Computed values

When PtBaP in P2₁3, #198 is calculated with DFT (r2SCAN), the unit-cell volume is 283.7 Å³ and the number of atoms in the cell is 12.

We ran DFT (PBE) on Sc₂AlN₃ in P3̄m1, #164 and found that its volume of the conventional unit cell (6 atoms) is 63.08 Å³ and its volume per atom is 10.51 Å³.

When Mn₄NbTi₃ in Pmmm, #47 is calculated with DFT (PBEsol), the unit cell volume is 104.0 Å³ and the number of atoms in the cell is 8.

When FeNiLiF₆ in P321, #150 is calculated with PBE+U, the unit cell volume is 302.1 Å³, the number of atoms in the cell is 27 and the volume per atom is 11.19 Å³.

When ordered Ba₀.₅Ca₀.₅Cu₂Si₂N in Cmmm, #65 is calculated with DFT (LDA), the unit cell volume is 362.8 Å³, the number of atoms in the cell is 24 and the volume per atom is 15.12 Å³.

When ordered Sn₀.₁₂₅Ge₀.₈₇₅ in P3m1, #156 is calculated with LAK, the volume of the conventional unit cell is 207.1 Å³, the number of atoms in the cell is 8 and the volume per atom is 25.88 Å³.

We ran SevenNet-0 (machine-learned potential) on Cu₃Ti₂Ca in P4/mmm, #123 and found that its unit-cell volume is 100.4 Å³, its number of formula units Z is 1 and its volume per atom is 16.73 Å³.

When orthorhombic BaCO₃ in Pnma, #62 is calculated with DFT (r2SCAN), the unit-cell volume is 305.2 Å³ and the number of atoms in the cell is 20.

When CsRb2TlCl4 in P2/m is calculated with hybrid DFT (HSE06), the unit cell volume is 302.9 Å³, the number of formula units Z is 1 and the volume per atom is 37.86 Å³.

We ran PBE+U on PbCo₆Gd₁₂ in Im3̄, #204 and found that its unit cell volume (38 atoms) is 951.9 Å³.

When WIn₂O₄ in P3̄m1, #164 is calculated with DFT (r2SCAN), the cell volume V is 270.3 Å³ and the number of atoms in the cell is 14.

When Hf₂Mg in I4/mmm, #139 is calculated with DFT (r2SCAN), the cell volume is 136.0 Å³ and the number of atoms in the cell is 6.

We ran hybrid DFT (HSE06) on Al₂Sr₂O₅ in Ima2, #46 and found that its unit cell volume is 446.0 Å³, its number of formula units Z is 4 and its volume per atom is 12.39 Å³.

We ran DFT (LDA) on PdZrBa₂O₆ in Fm3̄m, #225 and found that its unit cell volume (40 atoms) is 525.1 Å³.

When Al₄Sr in I4/mmm, #139 is calculated with PET-MAD-S 1.6 (machine-learned potential), the volume of the conventional unit cell is 221.9 Å³ and the number of formula units Z is 2.

We ran r²SCAN+rVV10 on C₁₇H₁₆N₂S in P1̄, #2 and found that its conventional cell volume (72 atoms) is 697.0 Å³.